Within r²SCAN+rVV10, CsYInTe3 (P21/m) is found to have an electronic DOS at the Fermi energy of 0.37 per eV per atom. Within r²SCAN with hybrid band edges, an amorphous Zn<sub>0.7</sub>Zr<sub>0.3</sub>O<sub>1.3</sub> gate dielectric on GaN (remark: a learned potential made the glass) is found to have a valence band discontinuity ΔE<sub>v</sub> (positive if higher in GaN) of 0.667 eV. Within r²SCAN+rVV10, Cu2HgGeTe2Se2 (C2) is found to have a real relative permittivity (n² − k²) at 633 nm of 7.4 and an imaginary permittivity ε″ at 633 nm of 7.6. Within r2SCAN meta-GGA, SrPd<sub>3</sub>B (Pm-3m, no. 221) is found to have a mean atoms-in-molecules (AIM) charge on Sr of 1.37 e, a mean atoms-in-molecules (AIM) charge on Pd of -0.43 e and a mean atoms-in-molecules (AIM) charge on B of -0.08 e. ScInN2 (Pmn21) (2 + 2 superlattice) was studied in DFT (PBEsol), where its volume per atom equals 14.8 Å³ per atom. Within r²SCAN and r²SCAN+rVV10, AgCuAl<sub>2</sub>Te<sub>4</sub> (I-4, no. 82) is found to have a maximum Pockels coefficient r<sub>max</sub> of 3.46 pm/V, a maximum electro-optic figure of merit n³r of 80.7 pm/V and a highest n³r normalized by the relative permittivity in the field direction of 8.25 pm/V. Within r²SCAN with spin–orbit coupling, holes in GeTe2 (I-42d) (remark: The undoped crystal's own electrons and holes change the coefficient by 10 μV/K or more up to 10¹⁹ per cm³ at 600 K and up to 10²⁰ at 900 K, and the second set's often at heavier doping and lower temperature too. Those values, of which some even have their sign reversed, hang on the gap, and on giving electrons and holes the same relaxation time. r2SCAN usually makes a gap too narrow. HSE06 gives these bands a gap of 0.61 eV) is found to have a Seebeck coefficient (1e+18 cm⁻³ doping, 600 K) of 23 μV/K, a Seebeck coefficient (1e+19 cm⁻³ doping, 600 K) of 256 μV/K, a Seebeck coefficient (1e+20 cm⁻³ doping, 600 K) of 173 μV/K and a Seebeck coefficient (1e+21 cm⁻³ doping, 600 K) of 85 μV/K. cobalt(III) chloride (R-3, no. 148) was studied in r2SCAN meta-GGA (remark: doubtful: it includes the strain energy of another functional's geometry), where its enthalpy of formation equals -0.87 eV atom⁻¹. Mn<sub>4</sub>FeRu<sub>3</sub>Ni<sub>4</sub>Al<sub>4</sub> (P-43m, no. 215) was studied in MACE-MPA-0 (machine-learned potential), where its bulk modulus K equals 178 GPa. Within HSE06 hybrid DFT, FeInO (P4/mmm, no. 123) is found to have a theoretical band gap of 0.00 eV. Zr3SiO8 (I-42m) was studied in r2SCAN meta-GGA, where its shear modulus μ equals 40 GPa and its E-modulus equals 114 GPa. Within r²SCAN+rVV10, Pr<sub>6</sub>RuBr<sub>10</sub> (P-1, no. 2) is found to have an average QTAIM atomic volume of Pr of 22.5 Å3, an average QTAIM atomic volume of Ru of 35.4 Å3 and an average QTAIM atomic volume of Br of 40.2 Å3. The (31-1) surface of La2Ti3O9 (C2/m) (ending in La2O3 over Ti3O6, from the bulk band edges) was studied in HSE06 hybrid DFT, where its surface ionisation energy equals 5.44 eV. Within r2SCAN meta-GGA, ScMg<sub>2</sub>Pd<sub>2</sub>Zn (Pmc2<sub>1</sub>, no. 26) is found to have a CIELAB lightness of 84, a CIE 1976 a* coordinate of 0.00, a yellowness (b*) of 8 and a chroma (C*<sub>ab</sub>) of 8. Within r²SCAN+U, Ni2ScSnO6 (R3) is found to have a first-neighbor distance r(Ni–O) of 1.99 Å, a first-neighbor distance r(Sn–O) of 2.03 Å and a first-neighbor distance r(Sc–O) of 2.06 Å. KEuFeO<sub>3</sub> (Cmcm, no. 63) was studied in r²SCAN+U, where its enthalpy of formation equals -2.14 eV atom⁻¹. Within r2SCAN meta-GGA, Mg<sub>2</sub>InCr<sub>3</sub>S<sub>8</sub> (R-3m, no. 166) is found to have a Pugh ratio (K/G) of 2.41, a longitudinal wave speed c<sub>L</sub> of 6.08 km/s, a shear wave velocity of 3.14 km/s, a mean sound speed of 3.52 km/s, a Debye temperature of 388 K and a κ<sub>min</sub> of 0.94 W/m-K. Ba<sub>2</sub>YbIrO<sub>6</sub> (Fm-3m, no. 225) (at 600 K) was studied in r2SCAN meta-GGA, where its phonon frequency below which 50% of the heat is carried for a grain size of 100 nm equals 99 cm-1 and its phonon frequency below which 90% of the heat is carried for a grain size of 100 nm equals 277 cm-1. Ba<sub>2</sub>Zn<sub>2</sub>Ga<sub>3</sub> (C2/m, no. 12) was studied in r2SCAN meta-GGA (remark: metallic, and in good metals electrons carry most of the heat), where its Pugh ratio (K/G) equals 1.92, its longitudinal wave speed c<sub>L</sub> equals 3.38 km/s, its shear wave velocity equals 1.87 km/s, its mean sound speed equals 2.09 km/s, its Debye temperature equals 208 K and its κ<sub>min</sub> equals 0.44 W/m-K. Within r2SCAN meta-GGA, beta-SnF2 (P212121) (remark: signs depend on the cell's orientation) is found to have a SHG coefficient d<sub>14</sub> of 0.20 pm/V. O vacancy in Bi6HfO8(PO4)2 (C2) (site 2b at 0 0.76 0.5) was studied in r²SCAN with HSE06 band edges (remark: further charges may be stable), where its ZPL energy for hole capture by the 0 charge state equals 2.49 eV, its Franck–Condon shift for hole capture at charge 0 equals 0.99 eV, its mean phonon energy E<sub>ph</sub> for capture of a hole by the 0 charge state equals 38 meV, its classical activation energy for non-radiative capture of a hole by the defect with charge 0 equals 0.57 eV, its free-to-bound emission peak (radiative hole capture, initial q = 0) equals 1.50 eV and its emission bandwidth at 300 K for hole capture by a center of charge 0 equals 0.58 eV. Within r²SCAN+rVV10 shifted to the HSE06 gap, RbNa<sub>5</sub>P<sub>2</sub> (Immm, no. 71) is found to have an index of refraction for a-polarized light (589 nm) of 2.73, an index of refraction along b at a wavelength of 589 nm of 2.61 and a refractive index at 589 nm for light polarized along c of 3.12. Within r2SCAN meta-GGA, La<sub>5</sub>YAl<sub>6</sub> (Immm, no. 71) is found to have an intensity reflection coefficient at 450 nm of 65 %, an intensity reflection coefficient at 550 nm of 58 %, an intensity reflection coefficient at 633 nm of 61 % and an intensity reflection coefficient at 650 nm of 62 %. Within r2SCAN meta-GGA, Li<sub>3</sub>BiZn<sub>2</sub>O<sub>6</sub> (C2/m, no. 12) is found to have an enthalpy of formation of -1.64 eV atom⁻¹. CaCuPu<sub>2</sub>O<sub>8</sub> (Cmmm, no. 65) was studied in r2SCAN meta-GGA, where its total magnetic moment per atom equals 0.25 μB per atom. Sc<sub>3</sub>ZrN<sub>3</sub>(101) surface (Cm, no. 8) was studied in DFT (PBEsol), where its surface energy γ equals 1.56 J/m2. Within HSE06 hybrid DFT, L12 TiRh<sub>3</sub>(111) surface (13.2 Å film) (remark: doubtful: it includes the strain energy of another functional's geometry) is found to have a surface energy γ of 2.33 J/m2. Within HSE06 hybrid DFT, Sm3BeCrS7 (P63) (remark: 4f levels left out) is found to have a theoretical minimum direct energy gap of 2.11 eV. Tl3ScPu2Se6 (C2/m) was studied in r²SCAN+rVV10, where its m<sub>e</sub>* (DOS) equals 16 m0, its effective DOS N<sub>c</sub> (T = 300 K) equals 1.6e+21 per cm³, its separation between the lowest conduction band and the next one of the same spin equals 0.00 eV, its hole density-of-states effective mass equals 17 m0, its effective DOS N<sub>v</sub> (T = 300 K) equals 1.8e+21 per cm³ and its splitting between the top valence band and the next same-spin band equals 0.00 eV. MgAgAs-type TiPtGe (+3% biaxial strain in the (110) plane) was studied in DFT (PBEsol), where its min. optical phonon freq. at Γ (imag. as negative) equals 178.7 cm-1, its one-third of the trace of the high-frequency dielectric tensor equals 20.23 and its polarization-averaged long-wavelength refractive index equals 4.498. Within r2SCAN meta-GGA, the neutral Vac<sub>Sb</sub> defect in Ca<sub>3</sub>Al<sub>3</sub>SbSi<sub>2</sub>O<sub>14</sub> (P321, no. 150) (Sb-rich) is found to have a formation energy before geometry optimization of 14.40 eV and a change in net magnetic moment of 1 μ_B. Within HSE06+D3, H<sub>6</sub>SeSBr<sub>2</sub> (R3m, no. 160) (+1% biaxial strain in the (0001) plane) is found to have a theoretical smallest direct gap of 5.520 eV.